Computed values

Compound	Symmetry	System	Method	Work function φ [eV]
Ag3TeS3	P21/m, no. 11	(001) slab, 8.1 Å film	DFT-r2SCAN	5.10